Simulation summary

* MgAs2O6 [P63/mcm], at 300 K: r2SCAN meta-GGA phonon thermal conductivity (κph) 15 W/(m·K), isotopically pure lattice thermal conductivity 15 W/(m·K), lattice thermal conductivity at a grain size of 100 nm 11 W/(m·K), lattice component of thermal diffusivity 5.6 mm²/s, volumetric heat capacity at constant volume 2.73 MJ/(m³ K), heat-capacity-weighted phonon–phonon linewidth in per cent of frequency 1.9
* tungsten molybdenum germanide WMoGe2 [P-6m2]: r2SCAN+SOC D(E) averaged from about 0.2 eV below to about 0.2 eV above EF 0.314 states/eV per atom, Fermi velocity averaged over the Fermi surface 4.264 10⁵ m/s
* Cs2SbH [Pnma]: HSE06 hybrid DFT computed band gap 1.73 eV
* TiCoNiRh [Pmmm]: r2SCAN meta-GGA bulk modulus 204 GPa